Computed values

crystal; space group; case; theory; remark; result
Ca2AgGaF8; #65; -; r2SCAN + SOC; -; "SOC-induced valence-band spin splitting 0.00 meV; valence-band spin-splitting coefficient α 0.00 eV Å; CB spin splitting 0.00 meV; CB spin-splitting coefficient α 0.00 eV Å"
Sc5AuIn4; #123; -; DFT (r2SCAN); -; "Sc–Au nearest-neighbor distance 2.90 Å; Sc–In nearest-neighbor distance 3.13 Å"
Cu2SnS3; #44; biaxially strained by +2% in the (001) plane; MACE-MPA-0 (machine-learned potential); -; wavenumber of the lowest-lying optical phonon at the Brillouin zone centre (negative if imaginary) 69.10 cm^-1
CuIrNi2Al4; #25; -; BLYP; -; ΔE_f -0.6 eV/atom
FePO4·H2O; #15; -; r2SCAN+U shifted to the HSE06 gap; -; "threshold energy for direct absorption of 1 per micrometer 3.61 eV; theoretical offset of the absorption onset above the band gap 0.18 eV; threshold energy for direct absorption of 10 per micrometer 3.95 eV; absorption coefficient at 589 nm from direct transitions 0.00 per μm; ideal solar cell efficiency for a 0.5 μm thick absorber with direct absorption only 0.9 %"
CaY4ReIr2AlH24; #156; -; hybrid DFT (HSE06); -; theoretical band gap 3.0 eV
Ba3GeO(010) on Cu2ZnSnS4(001); -; -; r2SCAN+rVV10; -; "work of separation 1.84 J/m2; shortest interatomic distance across the interface 2.07 Å"
CaMgAu4; #191; -; hybrid DFT (HSE06); -; theoretical band gap 0.0 eV
HoNiC2; Amm2; -; DFT (r2SCAN); -; "average linear coefficient of thermal expansion (CTE) at 1000 K 9.4 ×10⁻⁶ K⁻¹; average linear coefficient of thermal expansion (CTE) at 1300 K 9.5 ×10⁻⁶ K⁻¹"
antiperovskite Mn3CuN; #221; -; DFT (r2SCAN); -; "imaginary part of the interband dielectric function at 3 eV 14; imaginary part of the interband dielectric function at 5 eV 9.0"
HfZrTi2Si8; Pm; -1.6% biaxial strain in the (100) plane; SevenNet-l3i5 (machine-learned potential); -; "strain energy E_s 4.613 meV per atom; average of the two in-plane principal stresses (tension taken as positive) -2.964 GPa"
La3Au2Al7; #166; -; DFT (r2SCAN); metallic, and in good metals electrons carry most of the heat; "bulk/shear modulus ratio 1.64; longitudinal elastic wave velocity (v_l) 4.85 km/s; sound velocity v_T (shear mode) 2.81 km/s; average acoustic velocity 3.12 km/s; Debye temperature (Θ_D) 337 K; κ_ph,min 0.76 W m-1 K-1"